At the r2SCAN+U+rVV10 level, K2MnI5 [I4mm] shows a computed width of the forbidden gap in the insulating spin sub-band of 3.09 eV.

At the r²SCAN level, La₃ZnO₆ [Cmc2₁] shows a computed width of the forbidden gap in the insulating spin sub-band of 4.55 eV.